* Ga2 Ge1 Li2 S6 in #43, n-type carriers: HSE06 + spin-orbit coupling highest power factor over relaxation time (300 K) 9.8 ×10¹⁰ W/(m K² s), highest power factor over relaxation time (600 K) 15 ×10¹⁰ W/(m K² s), highest power factor over relaxation time (900 K) 15 ×10¹⁰ W/(m K² s)
* B2 O6 Sr1 Ti1 in #148, n-type carriers: r2SCAN + spin-orbit coupling highest power factor over relaxation time (300 K) 9.2 ×10¹⁰ W/(m K² s), highest power factor over relaxation time (600 K) 20 ×10¹⁰ W/(m K² s), highest power factor over relaxation time (900 K) 20 ×10¹⁰ W/(m K² s)
* Cl1 Cs3 O1 in #62, n-type carriers: r2SCAN + spin-orbit coupling highest power factor over relaxation time (with a coefficient of at least 100 microvolt per K, 300 K) 2.6 ×10¹⁰ W/(m K² s), highest power factor over relaxation time (with a coefficient of at least 100 microvolt per K, 600 K) 8.0 ×10¹⁰ W/(m K² s), highest power factor over relaxation time (with a coefficient of at least 100 microvolt per K, 900 K) 18 ×10¹⁰ W/(m K² s)
* ThNI in P4/nmm, electrons: HSE06 + spin-orbit coupling highest power factor over relaxation time (300 K) 9.1 ×10¹⁰ W/(m K² s), highest power factor over relaxation time (600 K) 26 ×10¹⁰ W/(m K² s), highest power factor over relaxation time (900 K) 46 ×10¹⁰ W/(m K² s)